{"formula": "Th2CoC", "sg": "Cmcm", "xc": "DFT (r2SCAN)", "electrons per atom (filled shells, Th 6d)": 2.7, "band centre from the Fermi level (filled shells, Th 6d) [eV]": -2.25, "electrons per atom (filled shells, Th 5f)": 0.5, "band centre from the Fermi level (filled shells, Th 5f) [eV]": -1.57, "electrons per atom (filled shells, Co 3d)": 7.9, "band centre from the Fermi level (filled shells, Co 3d) [eV]": -1.56}